Task: estimate the r²SCAN result for MnRu3 (Imm2).
Answer: net magnetic moment μ 0.0 μ_B/atom